Simulation summary

When WCl4 [C2/m, No. 12] is calculated with PBE+U, the spin magnetic moment μS on the tungsten atom is 1.35 μB.